{"compound": "Ba3SbBO3", "space_group": "P63/mmc", "system": "electrons", "method": "r2SCAN with spin–orbit coupling", "Seebeck coefficient at 600 K (doping 1e+18 per cm³) [μV/K]": -708, "Seebeck coefficient at 600 K (doping 1e+19 per cm³) [μV/K]": -510, "Seebeck coefficient at 600 K (doping 1e+20 per cm³) [μV/K]": -316, "Seebeck coefficient at 600 K (doping 1e+21 per cm³) [μV/K]": -144}
{"compound": "tetragonal CdMgSi2P4", "space_group": "I-4", "system": "Dy_{Cd} defect", "method": "DFT-HSE06", "remark": "4f levels left out", "transition level above valence band (+1/0) [eV]": 2.02, "transition level below conduction band (+1/0) [eV]": 0.10}
{"compound": "Sr3Sn2N2", "space_group": "P21/m", "system": "119Sn Mössbauer spectrum", "method": "r2SCAN+rVV10", "mean isomer shift against CaSnO3 or SnO2 [mm/s]": 2.02}
{"compound": "orthorhombic AgYBaS3", "space_group": "Cmcm", "system": "n-type conduction", "method": "HSE06 with spin–orbit coupling", "Seebeck coefficient at 600 K (doping 1e+18 per cm³) [μV/K]": -543, "Seebeck coefficient at 600 K (doping 1e+19 per cm³) [μV/K]": -347, "Seebeck coefficient at 600 K (doping 1e+20 per cm³) [μV/K]": -164, "Seebeck coefficient at 600 K (doping 1e+21 per cm³) [μV/K]": -48}
{"compound": "YGaV2O8", "space_group": "I-4", "method": "r2SCAN+D3(BJ)-ATM", "remark": "without LO-TO splitting", "highest zone-center phonon frequency [cm⁻¹]": 858}
{"compound": "monoclinic V2MgF6", "space_group": "C2/m", "method": "DFT-HSE06", "computed band gap [eV]": 3.91}
{"compound": "monoclinic Mg3SrSiN4", "space_group": "Cm", "method": "DFT-PBEsol", "remark": "doubtful", "hole mass (harmonic mean over directions) [m_e]": 1.137}
{"compound": "LiPuF4", "space_group": "I41/a", "method": "DFT-r2SCAN", "volume [Å³ per atom]": 13.2}